r2SCAN meta-GGA predicts that orthorhombic CuRhLa (Imma, no. 74) has an energy above hull of 60 meV/atom, a cohesive energy of 4.92 eV/atom, a states at Fermi level of 0.40 per eV per atom, an unenhanced Sommerfeld coefficient of 2.79 mJ/(mol K²) and a density of 9.23 g/cm³. r2SCAN meta-GGA predicts that CaHf4Rh5 (P4/mmm) has an energy above hull of 23 meV/atom, a cohesive energy of 6.33 eV/atom, a states at Fermi level of 0.62 per eV per atom, an unenhanced Sommerfeld coefficient of 14.6 mJ/(mol K²), a density of 11.69 g/cm³ and a formation energy with spin-orbit coupling of -0.866 eV/atom. r2SCAN meta-GGA gives SmPdSb (P63/mmc) (remark: 4f levels left out) an energy above hull of 73 meV/atom, a states at Fermi level of 0.31 per eV per atom, an unenhanced Sommerfeld coefficient of 2.22 mJ/(mol K²), a density of 8.84 g/cm³ and a formation energy with spin-orbit coupling of -1.173 eV/atom. r2SCAN meta-GGA gives tetragonal Au6CuNi (I4/mmm, no. 139) an energy above hull of 26 meV/atom, a cohesive energy of 3.63 eV/atom, a states at Fermi level of 0.41 per eV per atom, an unenhanced Sommerfeld coefficient of 7.68 mJ/(mol K²), a density of 17.04 g/cm³ and a formation energy with spin-orbit coupling of 0.002 eV/atom. r2SCAN meta-GGA predicts that monoclinic PtRh3Ge4 (Pm, no. 6) has an energy above hull of 0.0 meV/atom, a cohesive energy of 5.26 eV/atom, a states at Fermi level of 0.27 per eV per atom, an unenhanced Sommerfeld coefficient of 5.20 mJ/(mol K²), a density of 10.69 g/cm³ and a formation energy with spin-orbit coupling of -0.563 eV/atom. r2SCAN meta-GGA predicts that orthorhombic Hg3Li5 (Cmmm, no. 65) has an energy above hull of 6 meV/atom, a cohesive energy of 1.49 eV/atom, a states at Fermi level of 0.34 per eV per atom, an unenhanced Sommerfeld coefficient of 6.48 mJ/(mol K²), a density of 7.57 g/cm³ and a formation energy with spin-orbit coupling of -0.373 eV/atom. r2SCAN meta-GGA gives monoclinic RuLa3Ca (Cm, no. 8) an energy above hull of 42 meV/atom, a cohesive energy of 4.21 eV/atom, a states at Fermi level of 0.89 per eV per atom, an unenhanced Sommerfeld coefficient of 10.55 mJ/(mol K²) and a density of 5.09 g/cm³. r2SCAN meta-GGA predicts that tetragonal PdMgNa2H6 (P4/mmm, no. 123) has an energy above hull of 32 meV/atom, a cohesive energy of 2.47 eV/atom, a states at Fermi level of 0.07 per eV per atom, an unenhanced Sommerfeld coefficient of 1.8 mJ/(mol K²) and a density of 2.97 g/cm³. r2SCAN meta-GGA gives tetragonal PdFe2V (P4/mmm, no. 123) an energy above hull of 64 meV/atom, a cohesive energy of 4.64 eV/atom, a states at Fermi level of 0.56 per eV per atom, an unenhanced Sommerfeld coefficient of 5.24 mJ/(mol K²) and a density of 8.51 g/cm³. r2SCAN meta-GGA gives tetragonal Zn2ScSi (P4/mmm, no. 123) an energy above hull of 60 meV/atom, a cohesive energy of 3.31 eV/atom, a states at Fermi level of 0.25 per eV per atom, an unenhanced Sommerfeld coefficient of 2.32 mJ/(mol K²) and a density of 5.40 g/cm³. r2SCAN meta-GGA predicts that monoclinic Ni4Zr2HfP4 (Pm, no. 6) has an energy above hull of 97 meV/atom, a cohesive energy of 5.58 eV/atom, a states at Fermi level of 0.22 per eV per atom, an unenhanced Sommerfeld coefficient of 5.6 mJ/(mol K²), a density of 7.43 g/cm³ and a formation energy with spin-orbit coupling of -1.046 eV/atom. r2SCAN meta-GGA gives YPd2Zn4 (P42/mnm) an energy above hull of 30 meV/atom, a cohesive energy of 3.17 eV/atom, a states at Fermi level of 0.34 per eV per atom, an unenhanced Sommerfeld coefficient of 5.53 mJ/(mol K²) and a density of 8.05 g/cm³. r2SCAN meta-GGA predicts that tetragonal PdRh2YB (P4/mmm, no. 123) has an energy above hull of 0.0 meV/atom, a cohesive energy of 5.89 eV/atom, a states at Fermi level of 0.05 per eV per atom, an unenhanced Sommerfeld coefficient of 0.60 mJ/(mol K²) and a density of 9.23 g/cm³. r2SCAN meta-GGA gives monoclinic Au2CuRhBa8 (P2/m, no. 10) an energy above hull of 22 meV/atom, a cohesive energy of 3.05 eV/atom, a states at Fermi level of 0.61 per eV per atom, an unenhanced Sommerfeld coefficient of 17.3 mJ/(mol K²), a density of 4.93 g/cm³ and a formation energy with spin-orbit coupling of -0.339 eV/atom. r2SCAN meta-GGA predicts that orthorhombic Sn3Ti13 (Amm2, no. 38) has an energy above hull of 32 meV/atom, a cohesive energy of 4.64 eV/atom, a states at Fermi level of 0.67 per eV per atom, an unenhanced Sommerfeld coefficient of 25.3 mJ/(mol K²), a density of 5.68 g/cm³ and a formation energy with spin-orbit coupling of -0.226 eV/atom. r2SCAN meta-GGA predicts that tetragonal V2ThSi2C (P4/mmm, no. 123) has an energy above hull of 0.0 meV/atom, a cohesive energy of 6.08 eV/atom, a states at Fermi level of 0.55 per eV per atom, an unenhanced Sommerfeld coefficient of 7.68 mJ/(mol K²), a density of 7.35 g/cm³ and a formation energy with spin-orbit coupling of -0.708 eV/atom. r2SCAN meta-GGA gives GdPd2Cd (P63/mmc) an energy above hull of 0.0 meV/atom, a cohesive energy of 4.05 eV/atom, a states at Fermi level of 0.43 per eV per atom, an unenhanced Sommerfeld coefficient of 4.08 mJ/(mol K²) and a density of 9.87 g/cm³. r2SCAN meta-GGA predicts that triclinic Al5Ag6 (P-1, no. 2) has an energy above hull of 45 meV/atom, a cohesive energy of 3.20 eV/atom, a states at Fermi level of 0.26 per eV per atom, an unenhanced Sommerfeld coefficient of 6.8 mJ/(mol K²) and a density of 7.19 g/cm³. r2SCAN meta-GGA gives cubic Laves phase Ir2Pu an energy above hull of 0.0 meV/atom, a cohesive energy of 6.53 eV/atom, a states at Fermi level of 1.21 per eV per atom, an unenhanced Sommerfeld coefficient of 8.55 mJ/(mol K²), a density of 19.31 g/cm³ and a formation energy with spin-orbit coupling of -0.731 eV/atom. Experiment gives Ir2Pu (Fd-3m) a formation enthalpy of -195 kJ/mol (298 K, Knudsen effusion mass spectrometry). r2SCAN meta-GGA predicts that orthorhombic Sn3Pt5Ba (Cmcm, no. 63) has an energy above hull of 44 meV/atom, a cohesive energy of 5.12 eV/atom, a states at Fermi level of 0.37 per eV per atom, an unenhanced Sommerfeld coefficient of 7.92 mJ/(mol K²), a density of 12.46 g/cm³ and a formation energy with spin-orbit coupling of -0.605 eV/atom. r2SCAN meta-GGA gives Sc6GaAl (P4/mmm) an energy above hull of 45 meV/atom, a cohesive energy of 4.13 eV/atom, a states at Fermi level of 0.71 per eV per atom, an unenhanced Sommerfeld coefficient of 13.44 mJ/(mol K²) and a density of 3.53 g/cm³. r2SCAN meta-GGA predicts that orthorhombic Al2Zn9Y3 (Immm, no. 71) has an energy above hull of 8 meV/atom, a cohesive energy of 2.75 eV/atom, a states at Fermi level of 0.38 per eV per atom, an unenhanced Sommerfeld coefficient of 12.6 mJ/(mol K²) and a density of 6.09 g/cm³. r2SCAN meta-GGA gives hexagonal Al3CuIr2Sc3 (P-62m, no. 189) an energy above hull of 94 meV/atom, a cohesive energy of 5.37 eV/atom, a states at Fermi level of 0.66 per eV per atom, an unenhanced Sommerfeld coefficient of 14.04 mJ/(mol K²), a density of 7.32 g/cm³ and a formation energy with spin-orbit coupling of -0.804 eV/atom. r2SCAN meta-GGA gives orthorhombic Co2MoB4 (Immm, no. 71) an energy above hull of 12 meV/atom, a cohesive energy of 6.04 eV/atom, a states at Fermi level of 0.26 per eV per atom, an unenhanced Sommerfeld coefficient of 4.27 mJ/(mol K²) and a density of 7.53 g/cm³.